Computed values

At the r2SCAN level, Ta5B6 [Cmmm, No. 65] shows a specific heat (300 K) of 0.208 J/(g K) and an electronic heat capacity of 2 J/(mol K).